Mg3ZnTe4 [P-43m] by HSE06 => unit-cell volume 260.2 Å³, number of formula units Z 1
MoW [P4/mmm] by AM05 => conventional cell volume (2 atoms) 31.73 Å³
YFCl2 [P63/mmc] by HSE06+D3 => cell volume V (Z = 2) 173.4 Å³, volume per atom 21.67 Å³
C10H22MgN4O16P4 [P-1] by PET-OMAD-S+D3(BJ) (machine-learned potential) => cell volume V (57 atoms) 503.8 Å³
Y2O2(SO4) [#15] by r2SCAN => unit-cell volume (36 atoms) 423.7 Å³
Y2BiO5 [#1] by r²SCAN+rVV10 => conventional cell volume 457.9 Å³, number of atoms in the cell 32
MgZn3Te4 [#215] by LDA => conventional cell volume 233.6 Å³, number of formula units Z 1
Na2V3S6Te [#189] by PET-MAD-S 1.6 (machine-learned potential) => volume of the unit cell (12 atoms) 226.3 Å³, volume per atom 18.86 Å³
rhombohedral AgBiSe2 [R-3m] by r2SCAN => unit cell volume (hexagonal axes, Z = 3) 298.0 Å³
YbMn2Sb2 [#164] by PBEsol => volume of the unit cell 118.7 Å³, number of atoms in the cell 5
Ni4InGaAl2 [#47] by PET-OMat-S (machine-learned potential) => cell volume 104.1 Å³, number of formula units Z 1
AuGaSe2 [#84] by MACE-MPA-0+D3(BJ) (machine-learned potential) => cell volume V 228.6 Å³, number of atoms in the cell 8, volume per atom 28.58 Å³
SrAg2GaS4 [I-42m] by r2SCAN => volume of the conventional unit cell (Z = 2) 348.1 Å³, volume per atom 21.76 Å³
beta-Cu2HgI4 by TM => cell volume 443.5 Å³, number of atoms in the cell 14, volume per atom 31.68 Å³
Ge4Te3Se [R3m] by r²SCAN+rVV10 => unit cell volume (hexagonal axes, 24 atoms) 627.1 Å³, volume per atom 26.13 Å³
W2SSeTe2 [#156] by LDA => cell volume 124.8 Å³, number of formula units Z 1